First-principles data

formula; symmetry; functional; remark; result
KIrO3; Pm-3m; DFT (r2SCAN); -; unit cell volume (5 atoms) 59.65 Å³
trigonal Sr3SSe2; P-3m1; HISS; -; "unit cell volume 177.0 Å³; number of atoms in the cell 6"
Hf2Co3IrIn2; Pn-3m; DFT (r2SCAN); -; "unit cell volume 254.1 Å³; number of formula units Z 2"
rhombohedral Hf2InN; R3m; PET-OMAD-S (machine-learned potential); -; unit cell volume (hexagonal axes, 12 atoms) 197.5 Å³
tetragonal PrRuSi; P4/nmm; DFT (PBEsol); doubtful: a missing or small moment may come from starting with too little spin, or none; "unit cell volume (Z = 2) 112.4 Å³; volume per atom 18.73 Å³"
cubic RuSi2; Fm-3m; DFT (PBE); -; "unit cell volume 183.0 Å³; number of formula units Z 4"
CrNi6Sb; Fm-3m; DFT (PBE); -; unit cell volume (Z = 4) 389.4 Å³
Sb4AlGaN3P3; P3m1; PET-OMat-S (machine-learned potential); -; unit cell volume (24 atoms) 570.1 Å³